## Ba₄AlSi₃ (Cm)
r2SCAN results
unit cell volume (Z = 2): 532.6 Å³
volume per atom: 33.29 Å³

## ordered PbGe₀.₅Si₀.₅ (R3m)
MACE-MPA-0 (machine-learned potential) results
unit cell volume (hexagonal axes, 12 atoms): 353.5 Å³